- wurtz-stannite Ag2CdSiS4, V_Ag defect, in the growth environment that most promotes this defect: r²SCAN with HSE06 band edges (remark: further charges may be stable) formation energy with the Fermi level at midgap -0.01 eV
- HgZn2Te3 (space group Cc), Zn on Hg's site, in the growth that favours it most: r²SCAN+rVV10 with HSE06 band edges formation energy with the Fermi level at midgap 0.05 eV
- strontium rhodium tantalum oxide (Sr2RhTaO6) (space group I4/m), Rh_Sr defect, in the growth environment that most promotes this defect: r²SCAN with HSE06 band edges formation energy with the Fermi level at midgap 2.41 eV
- ScO2 (space group C2/m), Cl on O's site, site 4i at 0.4 0 0.55, in equilibrium with the phases into which the crystal would decompose: r²SCAN with HSE06 band edges formation energy with the Fermi level at midgap 4.88 eV
- Ag2CdSiTe2Se2 (space group C2), V_Ag defect, in the growth environment that most promotes this defect: r²SCAN+rVV10 with HSE06 band edges formation energy with the Fermi level at midgap -0.03 eV
- cesium terbium dysprosium sulfide (Cs3Tb2DyS6) (space group C2/m), Zr_Tb defect, in the growth environment that most promotes this defect: r²SCAN+rVV10 with HSE06 band edges (remark: further charges may be stable) formation energy with the Fermi level at midgap -0.50 eV
- Lu2Ti4O11 (space group C2/c), Lu vacancy, in the growth that favours it most: r²SCAN with HSE06 band edges (remark: further charges may be stable) formation energy with the Fermi level at midgap 3.50 eV
- PbC12N4H10Br2 (space group P-1), H vacancy, site 2i at 0.16 0.52 0.84, in equilibrium with the phases into which the crystal would decompose: r²SCAN+rVV10 with HSE06 band edges formation energy with the Fermi level at midgap 1.53 eV
- yttrium molybdenum oxide (Y2Mo3O12) (space group Pba2), Mo_Y defect, growth environment most conducive to this defect, lattice site 4c (0.19, 0.5, 0.47): r²SCAN with HSE06 band edges formation energy with the Fermi level at midgap 1.07 eV
- osmium silicide (Os2Si3) (space group Pbcn), Ge_Si defect, Wyckoff position 8d at (0.13, 0.4, 0.4), chemical potential limit that minimizes the defect formation energy: r²SCAN with HSE06 band edges formation energy with the Fermi level at midgap -0.10 eV
- AuGeAs (space group C2), C_As defect, in the growth environment that most promotes this defect: r²SCAN with HSE06 band edges formation energy with the Fermi level at midgap 3.10 eV
- ordered Mg0.75Zn0.25O (space group Cm), Cl_O defect, 2a site at x = 0.3, y = 0, z = 0.3, growth conditions giving the lowest defect formation energy: r²SCAN with HSE06 band edges (remark: further charges may be stable) formation energy with the Fermi level at midgap 0.22 eV